Calculated properties

[r2SCAN] Na2Zr(PO4)2 [P-3]: density = 2.99 g/cm³, energy above competing phases = 13 meV/atom, cohesive energy = 5.63 eV/atom